Crystal	Space group	Functional	Result
C22H16N2O2	P-1	r²SCAN+rVV10	shear modulus 7.8 GPa; Young's modulus E 20.4 GPa; Poisson's coefficient ν 0.31; D$_{calc}$ 1.54 g cm⁻³; bulk modulus of elasticity 15.4 GPa; universal anisotropy factor A$_{U}$ 8.4
LaAu3Si2	C2/m	r2SCAN	shear modulus 30.0 GPa; Young's modulus E 81.6 GPa; Poisson's coefficient ν 0.36; D$_{calc}$ 11 g cm⁻³; bulk modulus of elasticity 95.7 GPa; universal anisotropy factor A$_{U}$ 1.9
Sr$_{2}$Ca$_{3}$Pt$_{2}$	C2/m	r2SCAN	shear modulus 15.3 GPa; Young's modulus E 39.3 GPa; Poisson's coefficient ν 0.28; D$_{calc}$ 5.19 g cm⁻³; bulk modulus of elasticity 28.4 GPa; universal anisotropy factor A$_{U}$ 1.4
Zr3Sn4Sb2	C2	r2SCAN	shear modulus 64 GPa; Young's modulus E 157 GPa
NaNi$_{3}$O$_{5}$	Pnma	r2SCAN	shear modulus 68 GPa; Young's modulus E 175 GPa
ZnFeSn$_{2}$O$_{6}$	P1	r²SCAN+U	shear modulus 51 GPa; Young's modulus E 139 GPa
BaMn$_{2}$Ge$_{2}$	I4/mmm	r2SCAN	shear modulus 46 GPa; Young's modulus E 109 GPa
C$_{7}$H$_{5}$Cl$_{2}$FN$_{2}$O$_{3}$	P-1	r²SCAN+rVV10	shear modulus 7.3 GPa; Young's modulus E 18.8 GPa; Poisson's coefficient ν 0.30; D$_{calc}$ 1.95 g cm⁻³; bulk modulus of elasticity 14.6 GPa; universal anisotropy factor A$_{U}$ 4.2